Ba₃Sc₂O₅Te [P4/mmm, no. 123] / DFT (r2SCAN) / conventional cell volume (11 atoms) 209.8 Å³ / volume per atom 19.07 Å³
InAl₄P₂Sb₃ [Cm, no. 8] / r2SCAN-L / conventional cell volume 524.5 Å³ / number of formula units Z 2 / volume per atom 26.23 Å³
Li3YBr6 [C2] / r2SCAN+rVV10 / conventional cell volume 512.0 Å³ / number of atoms in the cell 20 / volume per atom 25.60 Å³
Mg₅TiIr₆ [Immm, no. 71] / PET-OMAD-S (machine-learned potential) / conventional cell volume (24 atoms) 349.2 Å³
YScNi [P6̄2m, no. 189] / DFT-PBE / conventional cell volume 192.2 Å³ / number of atoms in the cell 9
In₃Sc₂Os [P4/mmm, no. 123] / vdW-DF3-opt1 / conventional cell volume (Z = 1) 129.9 Å³
WRe [Pm3̄m, no. 221] / DFT-PBEsol / conventional cell volume (Z = 1) 30.31 Å³ / volume per atom 15.15 Å³
Ag₂HgO₄ [I4₁/a, no. 88] / DFT-PBEsol / conventional cell volume (28 atoms) 355.3 Å³ / volume per atom 12.69 Å³
Rb2AsBr5 [I4mm] / DFT-PBEsol / conventional cell volume (Z = 2) 569.6 Å³ / volume per atom 35.60 Å³
Mg₅InSi [P4/mmm, no. 123] / DFT-PBEsol / conventional cell volume 153.3 Å³ / number of atoms in the cell 7 / volume per atom 21.90 Å³
CdHg₂SeTe₂ [P3m1, no. 156] / Stillinger-Weber (force field) / conventional cell volume (Z = 1) 191.2 Å³
Mn₄FePtNi₄ [P4/m, no. 83] / DFT-PBEsol / conventional cell volume 121.7 Å³ / number of atoms in the cell 10 / volume per atom 12.17 Å³
BaTlO₆I [P312, no. 149] / HISS+SOC / conventional cell volume 147.3 Å³ / number of formula units Z 1 / volume per atom 16.37 Å³
Al₃Si₄Sb₃ [Pc, no. 7] / r2SCAN+rVV10 / conventional cell volume (80 atoms) 2075 Å³
InVO4 [Cmcm] / PET-OMAD-S (machine-learned potential) / conventional cell volume (Z = 4) 326.8 Å³ / volume per atom 13.62 Å³
GaAl₂InO₆ [R3, no. 146] / DFT (LDA) / conventional cell volume (hexagonal axes) 289.1 Å³ / number of formula units Z 3 / volume per atom 9.637 Å³